{"formula": "silica(110) [I-42d] with a RbDyO2(10-14) [R-3m] overlayer", "xc": "r²SCAN+rVV10", "minimum interfacial distance [Å]": 1.60}
{"formula": "Ba2V5As5", "sg": "#87", "case": "double counting: fixed, bands: pbesol, kelvin: 600", "xc": "PBEsol+DMFT at 600 K with a fixed double counting, paramagnetic", "DMFT gap in the paramagnetic phase [eV]": 0.0, "mass enhancement m*/m from DFT+DMFT": 1.81, "DMFT Sommerfeld coefficient C_el/T per formula unit [mJ/(mol K²)]": 46.7, "DMFT long-time local moment along one axis in the paramagnetic state, maximum over sites [Bohr magnetons]": 0.74, "largest DMFT instantaneous local moment m_inst along the spin quantisation axis [Bohr magnetons]": 2.04}
{"formula": "BaCu2O2", "sg": "#141", "case": "in the unit cell of SrCu2O2", "xc": "GW (G0W0 from r²SCAN)", "computed lowest direct bandgap [eV]": 1.886}
{"formula": "C15H13FO2", "sg": "P-1", "xc": "r²SCAN+rVV10", "average volume per atom [Å³ per atom]": 8.9}
{"formula": "Na8P8O24·6H2O", "sg": "#2", "xc": "r2SCAN meta-GGA", "C44 [GPa]": 16.4, "C55 [GPa]": 16.0, "C66 [GPa]": 20.4, "C14 [GPa]": -2.0, "C15 [GPa]": 1.1, "C16 [GPa]": -2.5}
{"formula": "CsCd2InCl6", "sg": "Cmcm", "xc": "r²SCAN+rVV10", "electric field gradient V_zz at Cs [×10²¹ V/m²]": -3.08, "EFG asymmetry parameter η at the Cs site": 0.83, "magnitude of the Cs quadrupole coupling constant [MHz]": 0.256, "maximum cesium nuclear quadrupole resonance (NQR) frequency [MHz]": 0.051, "electric field gradient V_zz at Cd [×10²¹ V/m²]": -17.8, "EFG asymmetry parameter η at the Cd site": 0.06}
{"formula": "MgHf12In3", "sg": "#123", "xc": "r2SCAN meta-GGA", "heat of formation [eV atom⁻¹]": -0.11}
{"formula": "AlLaRu2Ge2", "sg": "#99", "xc": "r2SCAN meta-GGA", "average volume per atom [Å³ per atom]": 19.7}
{"formula": "Sc4TiAl3", "sg": "#123", "xc": "r2SCAN meta-GGA", "plasma energy [eV]": 2.82, "r.m.s. Fermi speed [×10⁵ m/s]": 3.68, "resistivity–mean free path product (ρλ) [×10⁻¹⁶ Ω m²]": 24.2, "degree of spin polarization of the current [%]": -13}
{"formula": "CaHf3O7", "sg": "#63", "xc": "HSE06 hybrid DFT", "computed lowest direct bandgap [eV]": 5.56, "computed band-gap energy (incl. SOC) [eV]": 5.51, "volumetric mass density [g/cm3]": 8.38, "energy relative to competing phases [meV/atom]": 48}
{"formula": "MgNbCo2", "sg": "Fm-3m", "xc": "r2SCAN meta-GGA", "average volume per atom [Å³ per atom]": 13.9}
{"formula": "LuO(NO3)", "sg": "#82", "case": "(001) face", "xc": "r2SCAN meta-GGA", "surface ionization potential (IP) [eV]": 7.00}